Simulation summary

CsCl-type ThP; DFT-LDA; unit cell volume (2 atoms) 42.74 Å³
Bi₆Se₄S₂Te₃ in No. 8; HSE06+D3; unit cell volume 903.4 Å³; number of formula units Z 2
CrSi2-type WAl₂; DFT (PBEsol); unit cell volume 136.2 Å³; number of formula units Z 3
KCd4As3 in R-3m; r2SCAN+rVV10; unit cell volume (hexagonal axes, Z = 3) 619.9 Å³
MgCu2-type ScAl₂; DFT (PBEsol); unit cell volume (24 atoms) 426.4 Å³
CaMgGeO₄ olivine; r2SCAN+rVV10; unit cell volume (Z = 4) 354.5 Å³
BeSiO₃ in No. 167; HSE06 hybrid DFT; unit cell volume (hexagonal axes, Z = 6) 216.9 Å³
Ca₂Pd₆Ga in No. 12; HSE06 hybrid DFT; unit cell volume 328.5 Å³; number of atoms in the cell 18; volume per atom 18.25 Å³
HfMo₂Se₂Te₄ in No. 156; rVV10; unit cell volume (9 atoms) 241.7 Å³
F in R-3m; PET-MAD-S 1.6+D3(BJ) (machine-learned potential); unit cell volume (hexagonal axes) 87.97 Å³; number of atoms in the cell 6
Si₅Sn in No. 155; PET-MAD-S 1.6 (machine-learned potential); unit cell volume (hexagonal axes, Z = 3) 317.3 Å³; volume per atom 17.63 Å³
NaLi₂YP₂ in No. 164; MACE-MPA-0 (machine-learned potential); unit cell volume 108.4 Å³; number of formula units Z 1
Mg₃FeInN₄ in No. 156; r2SCAN meta-GGA; unit cell volume 109.4 Å³; number of atoms in the cell 9; volume per atom 12.16 Å³
Ag₆Bi₂SC₄O₁₆ in No. 203; r2SCAN meta-GGA; unit cell volume 3216 Å³; number of atoms in the cell 232
FeCoPd₄Ni₅ in No. 8; EAM (force field); unit cell volume 277.6 Å³; number of atoms in the cell 22
Rb₃Ta₂AsS₁₁ in No. 9; rev-vdW-DF2; unit cell volume 1758 Å³; number of atoms in the cell 68